Calculations on Na3Ba3AsP2 (space group P-62m) with r2SCAN+rVV10 yield a conventional cell volume of 257.1 Å³ and a number of atoms in the cell of 9. Calculations on MgBrI (space group P3m1) with LDA yield a conventional cell volume (3 atoms) of 85.54 Å³.